{"compound": "W4Nb5", "space_group": "I4/mmm", "method": "r2SCAN", "bulk modulus [GPa]": 229}
{"compound": "AgAlBa2O4", "space_group": "P4/mmm", "method": "PBEsol", "bulk modulus [GPa]": 102}
{"compound": "Fr2AgScBr6", "space_group": "Fm-3m", "method": "r²SCAN+rVV10", "bulk modulus [GPa]": 30}
{"compound": "cinnabar (HgS)", "space_group": "P3221", "method": "PBEsol", "bulk modulus [GPa]": 23, "expt.": "bulk modulus = 19.4 GPa (cinnabar, diamond-anvil powder XRD)"}
{"compound": "PbCa2Br6", "space_group": "P-31m", "method": "PET-OMat-S+D3(BJ) (machine-learned potential)", "bulk modulus [GPa]": 27}
{"compound": "AlNi2Nd2", "space_group": "Immm", "method": "r2SCAN", "bulk modulus [GPa]": 85}
{"compound": "Sn4CoFe", "space_group": "I422", "method": "r2SCAN", "bulk modulus [GPa]": 82}
{"compound": "GaLiBr3", "space_group": "P2_1/m", "method": "r²SCAN+rVV10", "bulk modulus [GPa]": 18}